| Compound | Space group | System | Functional | Result |
|---|---|---|---|---|
| NiAs-type PtSn | P6_3/mmc, #194 | - | AM05 | density of states N(E) averaged over approximately EF ± 0.2 eV 0.361 states/eV per atom; average band velocity magnitude at EF 9.863 10⁵ m/s |
| hexagonal YCuSn | P6_3mc, #186 | - | WC | density of states N(E) averaged over approximately EF ± 0.2 eV 0.165 states/eV per atom |
| hexagonal Mg2RuSn | P6_3/mmc, #194 | - | r2SCAN+SOC | density of states N(E) averaged over approximately EF ± 0.2 eV 0.564 states/eV per atom |
| NiWP2 | P63/mmc | (10-10) surface, 5.7 Å film | DFT (r2SCAN) | density of states N(E) averaged over approximately EF ± 0.2 eV 0.622 states/eV per atom |
| trigonal Hf2TiW3C2 | P3m1, #156 | +2.25% biaxial strain parallel to (0001) | hybrid DFT (HSE06) | density of states N(E) averaged over approximately EF ± 0.2 eV 0.589 states/eV per atom |
| Cd3Pt4Ga | I4/mmm | - | DFT-PBEsol | density of states N(E) averaged over approximately EF ± 0.2 eV 0.257 states/eV per atom; arithmetic mean of the Voigt and Reuss shear moduli 55.28 GPa; VRH Young's modulus 150.1 GPa; C11 223.8 GPa; C12 152.9 GPa; C13 148.3 GPa |
| monoclinic Ru2Co3Ni2 | Cm, #8 | (010)-oriented surface, 3.6 Å thick film | hybrid DFT (HSE06) | density of states N(E) averaged over approximately EF ± 0.2 eV 0.224 states/eV per atom; spin polarisation near the Fermi level 3.61 %; largest on-site spin moment 2.284 μB |
| CsCl-type cobalt monosilicide | Pm-3m, #221 | - | AM05 | density of states N(E) averaged over approximately EF ± 0.2 eV 0.937 states/eV per atom; average band velocity magnitude at EF 2.594 10⁵ m/s; spin polarisation near the Fermi level -46.97 %; largest on-site spin moment 0.390 μB |
| MnCo3Pt2Ni2 | P-4m2 | - | HSE12s | density of states N(E) averaged over approximately EF ± 0.2 eV 0.344 states/eV per atom; spin polarisation near the Fermi level -54.54 %; largest on-site spin moment 4.149 μB |
| A15 V3Au | Pm-3n | - | hybrid DFT (HSE06) | density of states N(E) averaged over approximately EF ± 0.2 eV 0.754 states/eV per atom |
| rhombohedral Sr2RhAl | R3m, #160 | - | hybrid DFT (HSE06) | density of states N(E) averaged over approximately EF ± 0.2 eV 0.497 states/eV per atom; average band velocity magnitude at EF 5.063 10⁵ m/s; arithmetic mean of the Voigt and Reuss shear moduli 8.33 GPa; VRH Young's modulus 22.70 GPa; C11 58.81 GPa; C12 38.85 GPa |
| tetragonal BaAuCdGe2 | I-4m2, #119 | - | LDA+SOC | density of states N(E) averaged over approximately EF ± 0.2 eV 0.291 states/eV per atom |
| tetragonal Ir5CuAl4 | P4/mmm, #123 | - | DFT (r2SCAN) | density of states N(E) averaged over approximately EF ± 0.2 eV 0.240 states/eV per atom |
| AuZn2Al | I-4m2 | on the lattice of CuZn2Al | TM | density of states N(E) averaged over approximately EF ± 0.2 eV 0.332 states/eV per atom; average band velocity magnitude at EF 8.884 10⁵ m/s |
| Sc2GeTe | P3m1 | - | OFR2 | density of states N(E) averaged over approximately EF ± 0.2 eV 0.474 states/eV per atom |
| rhombohedral ordered Ge0.8Si0.2C | R3m, #160 | pressure: 2 GPa | r2SCAN+rVV10 | density of states N(E) averaged over approximately EF ± 0.2 eV 0.150 states/eV per atom |
| tetragonal ZnIn2 | I4/mcm, #140 | - | DFT-PBEsol | density of states N(E) averaged over approximately EF ± 0.2 eV 0.372 states/eV per atom; Drude plasma energy ħω_p averaged over directions 8.754 eV; Drude plasma frequency for light polarized in the basal plane 8.591 eV; Drude plasma energy ħω_p along the c axis 9.069 eV; mean ρ0 × λ over crystal directions 8.997 10⁻¹⁶ Ω m²; basal-plane ρλ 9.441 10⁻¹⁶ Ω m² |
| NaInBi | P1 | - | DFT-PBEsol | density of states N(E) averaged over approximately EF ± 0.2 eV 0.115 states/eV per atom |
| tetragonal TaMo8 | I4/mmm, #139 | (110)-oriented surface, 13.3 Å thick film | r2SCAN+SOC | density of states N(E) averaged over approximately EF ± 0.2 eV 0.707 states/eV per atom |
| tetragonal ErSeF | P4/nmm, #129 | - | DFT (r2SCAN) | density of states N(E) averaged over approximately EF ± 0.2 eV 1.798 states/eV per atom; spin polarisation near the Fermi level -83.94 %; largest on-site spin moment 2.778 μB |
| ZrTa2C | Cmmm | +1% biaxial strain in the (001) plane | HISS | density of states N(E) averaged over approximately EF ± 0.2 eV 0.458 states/eV per atom; average band velocity magnitude at EF 4.733 10⁵ m/s; elastic strain energy 5.039 meV per atom; mean in-plane stress σ∥ (positive = tensile) 4.777 GPa |
| tetragonal BaPtGa3 | I4mm, #107 | - | DFT-PBEsol | density of states N(E) averaged over approximately EF ± 0.2 eV 0.487 states/eV per atom; arithmetic mean of the Voigt and Reuss shear moduli 31.06 GPa; VRH Young's modulus 81.50 GPa; C11 111.2 GPa; C12 36.14 GPa; C13 61.48 GPa |
| orthorhombic ordered SrRu2GeAs0.5P0.5 | Amm2, #38 | -1% biaxial strain parallel to (100) | DFT-PBEsol | density of states N(E) averaged over approximately EF ± 0.2 eV 0.446 states/eV per atom; elastic strain energy 2.437 meV per atom; mean in-plane stress σ∥ (positive = tensile) -2.204 GPa |
| cubic Sc3CuO | Pm-3m, #221 | - | DFT (LDA) | density of states N(E) averaged over approximately EF ± 0.2 eV 0.972 states/eV per atom |